Sb2SiZr6 (space group P-62m, no. 189); r2SCAN; cell volume: 195.7 Å³; number of formula units Z: 1
Ag2O2Pd (space group Immm, no. 71); r2SCAN+D3; cell volume (Z = 2): 133.5 Å³
Lu2Se3 (space group R-3c, no. 167); SevenNet-l3i5+D3(BJ) (machine-learned potential); cell volume (hexagonal axes): 796.1 Å³; number of atoms in the cell: 30
AsBrO8Pr4 (space group P4_2/m, no. 84); r2SCAN; cell volume (56 atoms): 943.0 Å³